Calculated properties

* ordered Ga$_{0.75}$Al$_{0.25}$As (space group P-4m2): GFN1-xTB (tight binding) mean atomic volume 23.4 Å3/atom
* Sc$_3$CSe (space group P2$_1$/m): r2SCAN meta-GGA 3d orbital population per Sc atom (occupied states) 1.8, centre of gravity of the occupied Sc 3d states with respect to the Fermi energy -2.26 eV, 2p orbital population per C atom (occupied states) 3.5, centre of gravity of the occupied C 2p states with respect to the Fermi energy -2.59 eV, 4p orbital population per Se atom (occupied states) 4.8, centre of gravity of the occupied Se 4p states with respect to the Fermi energy -4.74 eV